At the PET-OMat-S (machine-learned potential) level, GaFeSc<sub>2</sub>C (P4/mmm) shows a shear modulus (Hill average) of 75.21 GPa, a Young's modulus (Hill average) of 187.4 GPa, an elastic constant C11 of 251.8 GPa, an elastic constant C12 of 21.75 GPa, an elastic constant C13 of 53.88 GPa and an elastic constant C33 of 372.9 GPa.

At the PBEsol level, V4Co4Si3Ge (P-43m) shows a shear modulus (Hill average) of 108.1 GPa, a Young's modulus (Hill average) of 276.1 GPa, a highest zone-centre vibration of the computed cell of 405.1 cm⁻¹, an energy of mixing from VCoSi and VCoGe in the F-43m structure of 0.513 meV/atom, a Poisson's ratio (Hill average) of 0.277 and a longitudinal speed of sound in a polycrystal of 7.428 km/s.